Calculated properties

monoclinic C8H18Cl2Cu2S2 (space group P2_1/c)
functional: hybrid DFT (HSE06)
calculated band gap: 4.73 eV

TaNi6Cu (space group P-6m2)
functional: DFT (r2SCAN)
calculated band gap: 0.00 eV